## intermetallic Ti2RuCu [P4/mmm]
r²SCAN results
energy above the convex hull: 78 meV/atom
cohesive energy (E_coh): 5.30 eV/atom
electronic DOS g(EF): 0.97 per eV per atom
bare electronic specific heat coefficient γ: 9.20 mJ/(mol K²)
ρ: 7.54 g/cm³

## strontium zinc phosphide (Sr2ZnP2) [Cmc21]
r2SCAN+rVV10 results
phonon entropy Sph(50 K): 19.0 J/(mol K)
phonon entropy Sph(100 K): 59.0 J/(mol K)
phonon entropy Sph(200 K): 125.5 J/(mol K)
phonon entropy Sph(298 K): 170.5 J/(mol K)
phonon entropy Sph(600 K): 255.0 J/(mol K)
phonon entropy Sph(1000 K): 318.0 J/(mol K)

## Pu2Br4Cl [R-3m]
r2SCAN+rVV10 results
energy above the convex hull: 67 meV/atom
cohesive energy (E_coh): 4.07 eV/atom
electronic DOS g(EF): 1.23 per eV per atom
bare electronic specific heat coefficient γ: 20.37 mJ/(mol K²)
ρ: 6.34 g/cm³
formation enthalpy with spin-orbit coupling: -1.910 eV/atom

## samarium erbium sulfide (SmEr3S6) [P21/m]
r²SCAN results
phonon entropy Sph(50 K): 35 J/(mol K)
phonon entropy Sph(100 K): 106 J/(mol K)
phonon entropy Sph(200 K): 231 J/(mol K)
phonon entropy Sph(298 K): 320 J/(mol K)
phonon entropy Sph(600 K): 487 J/(mol K)
phonon entropy Sph(1000 K): 613 J/(mol K)

## Al3O3(PO4) [R3m]
r2SCAN, harmonic, at constant volume results
harmonic vibrational heat capacity at 298 K calculated with r2SCAN: 169 J/(mol K)

## CuNb2O6 [C2]
r²SCAN results
heat capacity Cv at 50 K: 20.7 J/(mol K)
heat capacity Cv at 100 K: 66.6 J/(mol K)
heat capacity Cv at 200 K: 136.8 J/(mol K)
heat capacity Cv at 298 K: 171.9 J/(mol K)
heat capacity Cv at 600 K: 207.9 J/(mol K)
heat capacity Cv at 1000 K: 217.8 J/(mol K)

## intermetallic Ti3Sn [Pm-3m]
PBEsol+DMFT at 600 K with a fixed double counting results
magnetic-ion contribution to the states at the poorer edge of the DMFT gap (0 if there is no gap or a wide band sets it): 0.00 %
electronic heat capacity coefficient by DMFT: 18.64 mJ/(mol K²)

## Ta2VRu [P4/mmm]
r²SCAN results
energy above the convex hull: 14 meV/atom
cohesive energy (E_coh): 7.06 eV/atom
electronic DOS g(EF): 0.48 per eV per atom
bare electronic specific heat coefficient γ: 4.56 mJ/(mol K²)
ρ: 13.72 g/cm³
formation enthalpy with spin-orbit coupling: -0.350 eV/atom

## intermetallic Sc3CoNi [Pmmn]
r²SCAN results
energy above the convex hull: 92 meV/atom
cohesive energy (E_coh): 4.52 eV/atom
electronic DOS g(EF): 0.29 per eV per atom
bare electronic specific heat coefficient γ: 3.45 mJ/(mol K²)
ρ: 4.74 g/cm³

## intermetallic Fe2GaAl [I4/mmm]
r²SCAN results
energy above the convex hull: 80 meV/atom
cohesive energy (E_coh): 4.05 eV/atom
electronic DOS g(EF): 0.38 per eV per atom
bare electronic specific heat coefficient γ: 3.60 mJ/(mol K²)
ρ: 6.73 g/cm³

## gold phosphide (Au3P11) [Cm]
r²SCAN results
heat capacity Cv at 50 K: 84 J/(mol K)
heat capacity Cv at 100 K: 155 J/(mol K)
heat capacity Cv at 200 K: 255 J/(mol K)
heat capacity Cv at 298 K: 298 J/(mol K)
heat capacity Cv at 600 K: 335 J/(mol K)
heat capacity Cv at 1000 K: 344 J/(mol K)

## lanthanum gold carbide (La2AuC2) [C2/c]
r²SCAN results
energy above the convex hull: 29 meV/atom
cohesive energy (E_coh): 5.83 eV/atom
electronic DOS g(EF): 0.55 per eV per atom
bare electronic specific heat coefficient γ: 6.50 mJ/(mol K²)
ρ: 7.58 g/cm³
formation enthalpy with spin-orbit coupling: -0.519 eV/atom

## intermetallic CrFe6Al3 [P21/m]
r²SCAN results
energy above the convex hull: 142 meV/atom
cohesive energy (E_coh): 4.29 eV/atom
electronic DOS g(EF): 0.56 per eV per atom
bare electronic specific heat coefficient γ: 13.3 mJ/(mol K²)
ρ: 6.23 g/cm³

## intermetallic BaCa3Rh [P1]
r²SCAN results
energy above the convex hull: 39 meV/atom
cohesive energy (E_coh): 2.95 eV/atom
electronic DOS g(EF): 0.67 per eV per atom
bare electronic specific heat coefficient γ: 7.95 mJ/(mol K²)
ρ: 3.17 g/cm³

## intermetallic TmAgPb [P-62m]
r²SCAN results
remark: 4f levels left out
energy above the convex hull: 22 meV/atom
electronic DOS g(EF): 0.12 per eV per atom
bare electronic specific heat coefficient γ: 0.87 mJ/(mol K²)
ρ: 11.25 g/cm³
formation enthalpy with spin-orbit coupling: -0.446 eV/atom

## Ca2IrSn2 [C2/m]
r²SCAN results
energy above the convex hull: 2 meV/atom
cohesive energy (E_coh): 4.25 eV/atom
electronic DOS g(EF): 0.53 per eV per atom
bare electronic specific heat coefficient γ: 6.30 mJ/(mol K²)
ρ: 6.66 g/cm³
formation enthalpy with spin-orbit coupling: -0.683 eV/atom

## copper silicide (Cu3Si) [I4/mmm]
r²SCAN results
energy above the convex hull: 35 meV/atom
cohesive energy (E_coh): 4.13 eV/atom
electronic DOS g(EF): 0.23 per eV per atom
bare electronic specific heat coefficient γ: 2.16 mJ/(mol K²)
ρ: 7.83 g/cm³

## titanium indium oxide (Ti6In2O) [P-3m1]
PBEsol+DMFT results
Sommerfeld coefficient: 31.347 mJ/(mol K²)

## La2NI3 [C2/m]
r2SCAN+rVV10 results
phonon entropy Sph(50 K): 45.0 J/(mol K)
phonon entropy Sph(100 K): 108.6 J/(mol K)
phonon entropy Sph(200 K): 193.2 J/(mol K)
phonon entropy Sph(298 K): 248.4 J/(mol K)
phonon entropy Sph(600 K): 349.8 J/(mol K)
phonon entropy Sph(1000 K): 425.4 J/(mol K)

## BaRhSn4 [Cmcm]
r²SCAN results
energy above the convex hull: 44 meV/atom
cohesive energy (E_coh): 3.93 eV/atom
electronic DOS g(EF): 0.41 per eV per atom
bare electronic specific heat coefficient γ: 5.82 mJ/(mol K²)
ρ: 7.60 g/cm³
formation enthalpy with spin-orbit coupling: -0.506 eV/atom

## intermetallic Rh2ZnSn [Fm-3m]
r²SCAN results
energy above the convex hull: 10 meV/atom
cohesive energy (E_coh): 4.42 eV/atom
electronic DOS g(EF): 0.53 per eV per atom
bare electronic specific heat coefficient γ: 5.04 mJ/(mol K²)
ρ: 10.84 g/cm³
formation enthalpy with spin-orbit coupling: -0.516 eV/atom

## Ta4GaC2S [P-6m2]
r²SCAN results
energy above the convex hull: 77 meV/atom
cohesive energy (E_coh): 7.29 eV/atom
electronic DOS g(EF): 0.30 per eV per atom
bare electronic specific heat coefficient γ: 5.60 mJ/(mol K²)
ρ: 12.7 g/cm³
formation enthalpy with spin-orbit coupling: -0.678 eV/atom

## intermetallic Sr2Mg3 [Cmce]
r²SCAN results
energy above the convex hull: 65 meV/atom
cohesive energy (E_coh): 1.78 eV/atom
electronic DOS g(EF): 0.74 per eV per atom
bare electronic specific heat coefficient γ: 8.75 mJ/(mol K²)
ρ: 2.31 g/cm³

## Hf2Fe2Al [Immm]
r²SCAN results
energy above the convex hull: 148 meV/atom
cohesive energy (E_coh): 5.33 eV/atom
electronic DOS g(EF): 0.53 per eV per atom
bare electronic specific heat coefficient γ: 6.30 mJ/(mol K²)
ρ: 10.14 g/cm³
formation enthalpy with spin-orbit coupling: -0.205 eV/atom